{"compound": "rhombohedral LuMg2O6Sb", "space_group": "R3, no. 146", "method": "DFT (r2SCAN)", "magnetic moment [μB per formula unit]": 0.00}
{"compound": "tetragonal N2TeTh2", "space_group": "P42/nmc, no. 137", "method": "DFT (r2SCAN)", "net magnetic moment [μB per formula unit]": 0.00}
{"compound": "rhombohedral Ba2GaPd", "space_group": "R3m, no. 160", "method": "optB86b-vdW", "net magnetic moment [μB per formula unit]": 0.00}
{"compound": "cubic Fe2MnPd", "space_group": "Fm-3m, no. 225", "method": "hybrid DFT (HSE06)", "remark": "doubtful: the cells may be in different spin or electronic states, so their differences needn't come from the stated change", "magnetic moment [μB per formula unit]": 11.17}
{"compound": "orthorhombic O3VYb", "space_group": "Pnma, no. 62", "method": "r2SCAN+U", "M_tot [μB per formula unit]": 1.0}
{"compound": "CaAl2HfO6", "space_group": "Pmc21", "method": "DFT (r2SCAN)", "total magnetic moment per formula unit [μB]": 0.00}
{"compound": "monoclinic CrMn2Te3", "space_group": "C2/m, no. 12", "method": "WC", "remark": "another spin order may be lower", "magnetic moment [μB per formula unit]": 4.14}
{"compound": "tetragonal Li2O7Os2Pb", "space_group": "I4/mmm, no. 139", "method": "DFT (r2SCAN)", "total spin moment [μB/formula unit]": 0.00}
{"compound": "cubic GeMn3S4", "space_group": "Pm-3m, no. 221", "method": "DFT (r2SCAN)", "total magnetic moment [μB/formula unit]": 0.00}
{"compound": "tetragonal OSiZr", "space_group": "P4/nmm, no. 129", "method": "DFT (r2SCAN)", "total magnetic moment per formula unit [Bohr magnetons]": 0.00}
{"compound": "monoclinic Al2Ge3La2", "space_group": "C2/m, no. 12", "method": "r2SCAN+rVV10", "total magnetic moment [μB/formula unit]": 0.00}
{"compound": "tetragonal F8InLiNi2", "space_group": "I422, no. 97", "method": "mBJ", "remark": "another spin order may be lower", "magnetic moment [μB/formula unit]": 4.00}